## tetragonal C28H32ClCuN8S4 in I-4, No. 82
r²SCAN+rVV10 shifted to the HSE06 gap results
refractive index n (λ → ∞): 1.79
high-frequency relative permittivity: 3.20
real part of the complex refractive index at 589 nm: 1.84
static electronic birefringence: 0.050
double refraction for 589 nm light: 0.064
Abbe number: 21